Formula & Space group & Method & Result \\
\hline
MgMnSn & P4/nmm & PET-OMat-S (machine-learned potential) & volume of the unit cell 120.5 Å³; number of formula units Z 2 \\
Hf4NbMoC6 & Amm2 & PET-MAD-S 1.6 (machine-learned potential) & volume of the unit cell (Z = 2) 284.5 Å³; volume per atom 11.85 Å³ \\
orthorhombic Rh2Sr3BaH10 & Pmm2, orthorhombic & r²SCAN & volume of the unit cell 230.3 Å³; number of formula units Z 1 \\
monoclinic Cr4Mg2ScLiSi4 & Pm, monoclinic & r²SCAN & volume of the unit cell 203.2 Å³; number of formula units Z 1 \\
cubic TiHfSrBaO6 & F-43m, cubic & PBE & volume of the unit cell 542.3 Å³; number of formula units Z 4 \\
hexagonal PbZnSi & P6_3/mmc, hexagonal & PBEsol & volume of the unit cell 125.2 Å³; number of atoms in the cell 6 \\
rhombohedral CuSn & R-3m, rhombohedral & LAK & volume of the unit cell (hexagonal axes, Z = 3) 117.8 Å³ \\
monoclinic Sn2YS3Cl & Cm, monoclinic & r2SCAN+rVV10 & volume of the unit cell (14 atoms) 367.5 Å³ \\